First-principles data

| Crystal | Symmetry | Functional | Remark | Result |
|---|---|---|---|---|
| ordered RhGe0.5Si0.5 | P2_1/m | DFT (r2SCAN) | - | unit-cell volume (8 atoms) 114.9 Å³ |
| TaW2Mo | C2/c | DFT (PBEsol) | - | unit-cell volume 256.3 Å³; number of atoms in the cell 16; volume per atom 16.02 Å³ |
| RbSrCl3 | R-3 | DFT (r2SCAN) | - | unit-cell volume (hexagonal axes) 1089 Å³; number of formula units Z 6; volume per atom 36.30 Å³ |
| BaFe2GeSe6 | P3_2 | DFT (r2SCAN) | - | unit-cell volume 793.8 Å³; number of formula units Z 3; volume per atom 26.46 Å³ |
| KCu4S3 | Cmcm | DFT (PBE) | - | unit-cell volume 623.7 Å³; number of atoms in the cell 32 |
| NaZnCO3F | P-6m2 | DFT (PBE) | - | unit-cell volume 82.36 Å³; number of atoms in the cell 7; volume per atom 11.77 Å³ |
| rutile CrO2 | P4_2/mnm | RPBE | - | unit-cell volume (6 atoms) 59.22 Å³ |
| Ir2Co3 | Immm | DFT (PBE) | - | unit-cell volume (Z = 2) 124.9 Å³ |
| MnP-type NiSi | - | GFN1-xTB (tight binding) | doubtful: it relaxed to a cell whose proportions differ from the given one's by over 8% | unit-cell volume (Z = 4) 111.5 Å³; volume per atom 13.94 Å³ |
| In3AlSb4 | I-42m | r2SCAN+rVV10 | - | unit-cell volume 530.4 Å³; number of formula units Z 2; volume per atom 33.15 Å³ |
| Sc3RuCoAlGa3 | P-6 | MACE-MPA-0 (machine-learned potential) | - | unit-cell volume 149.4 Å³; number of atoms in the cell 9 |
| orthorhombic CsPbBr3 | - | DFT (PBEsol) | - | unit-cell volume (20 atoms) 733.3 Å³ |
| Ag2PbO2 | C2/c | DFT (r2SCAN) | - | unit-cell volume 353.6 Å³; number of atoms in the cell 20; volume per atom 17.68 Å³ |
| TaO | P4/nmm | DFT (LDA) | - | unit-cell volume 44.10 Å³; number of atoms in the cell 4 |
| TaNbMo2 | Fm-3m | rSCAN | - | unit-cell volume 265.8 Å³; number of formula units Z 4 |
| CuPt-ordered In0.5Ga0.5Sb | R3m | SevenNet-0 (machine-learned potential) | - | unit-cell volume (hexagonal axes, 12 atoms) 399.3 Å³; volume per atom 33.27 Å³ |
| CoI2 | Pnnm | r2SCAN+U+rVV10 | - | unit-cell volume (6 atoms) 182.7 Å³ |
| Rb2GeF6 | P-3m1 | PET-MAD-S 1.6 (machine-learned potential) | - | unit-cell volume (Z = 1) 139.9 Å³ |
| ordered InP0.6Sb0.4 | I-4m2 | DFT (PBEsol) | - | unit-cell volume (20 atoms) 576.6 Å³ |
| Ba2Co2OSe2F2 | I4/mmm | hybrid DFT (HSE06) | - | unit-cell volume 342.2 Å³; number of formula units Z 2 |
| Ir2RuCuAl8 | Cmmm | SevenNet-0 (machine-learned potential) | - | unit-cell volume (24 atoms) 408.6 Å³; volume per atom 17.02 Å³ |
| zincblende Sn0.5Ge0.5 | - | GFN1-xTB (tight binding) | - | unit-cell volume (8 atoms) 226.2 Å³ |
| CaS2 | Pna2_1 | hybrid DFT (HSE06) | - | unit-cell volume (12 atoms) 273.8 Å³; volume per atom 22.81 Å³ |
| NaNi17CuIn36Sn5 | P1 | DFT (r2SCAN) | - | unit-cell volume (Z = 1) 1169 Å³ |
| Ti3Nb3Ge2Si | P-62m | DFT (PBEsol) | - | unit-cell volume (9 atoms) 143.0 Å³ |
| CoNiRuSi6 | Imm2 | DFT (PBEsol) | - | unit-cell volume (18 atoms) 240.6 Å³ |
| Bi2Sb | Imma | r2SCAN+rVV10 | - | unit-cell volume 409.1 Å³; number of atoms in the cell 12 |
| scheelite-type BaWO4 | - | hybrid DFT (HSE06) | - | unit-cell volume (24 atoms) 407.3 Å³ |
| Pb3SiGe4 | Amm2 | DFT (r2SCAN) | - | unit-cell volume 464.1 Å³; number of atoms in the cell 16 |
| SrCl2 | Pnma | r2SCAN+rVV10 | - | unit-cell volume 352.2 Å³; number of formula units Z 4; volume per atom 29.35 Å³ |
| Sc3AlN4 | Pm-3m | DFT (PBE) | - | unit-cell volume 86.96 Å³; number of formula units Z 1; volume per atom 10.87 Å³ |
| Rb2Mn5Te6 | Cm | DFT (PBE) | - | unit-cell volume 886.1 Å³; number of formula units Z 2 |